First-principles data

crystal; symmetry; method; DMC cohesive energy [eV atom⁻¹]
Ba2Ca2P2O; I4/mmm; diffusion Monte Carlo on cohesion (with LDA's fixed nodes); 4.20